Task: estimate the r2SCAN result for 1T'-tantalum ditelluride.
Answer: width of the photon-energy interval showing hyperbolic behaviour 0.00 eV, chroma C* 2, lightness index L* 69, colour coordinate a* 1, yellowness (b*) 2 and smallest eigenvalue of the plasma frequency tensor 1.46 eV